According to r²SCAN, PdAl7 (Cmcm) has a spectral reflectance R(λ) at 450 nm of 85 %, a spectral reflectance R(λ) at 550 nm of 85 %, a spectral reflectance R(λ) at 633 nm of 86 % and a spectral reflectance R(λ) at 650 nm of 87 %.
At the MACE-MPA-0 (machine-learned potential) level, Ni$_8$CuAu$_3$ (P$\bar{6}$m2) (under 1.5 GPa) shows a volume of 12.9 Å^3/atom.
According to HSEsol, CaPdSn2 (Cmcm) has a calculated band gap of 0.00 eV.
According to r2SCAN+rVV10, Ta2CTe2 (P-3m1) has a volume of 19.7 Å^3/atom.
According to r²SCAN, La2Rh2O7 (Fd-3m) has a net magnetic moment μ of 0.18 μB per atom.
According to SOGGA, YTaO4 (Cmc21) has a calculated band gap of 3.58 eV. When YTaO4 (phase not stated) is measured, the optical gap is 5.0 eV (luminescence excitation spectrum).
At the r²SCAN level, Ca$_2$PtHgAs$_2$ (Pmmn) shows a net magnetic moment μ of 0.00 μB per atom.
According to r2SCAN+rVV10 with HSE06 band edges, Fm$\bar{3}$m NaBr(110) covered by F$\bar{4}$3m CdS(110), lattice match 2 has a ΔE$_v$ (film relative to the substrate) of 1.09 eV and a ΔE$_c$ (film relative to the substrate) of -2.13 eV.